First-principles data

r²SCAN+U, harmonic, at constant volume predicts that AlTiO₂(BO₃) in P2₁/c has a phonon heat capacity at 298 K in the harmonic approximation (r2SCAN+U) of 124.8 J/(mol K).
PBEsol+DMFT gives a (001)-oriented IrRh$_{2}$ surface in I4$_{1}$/amd (5.7 Å thick film) a linear specific heat coefficient γ of 10.854 mJ/(mol K²).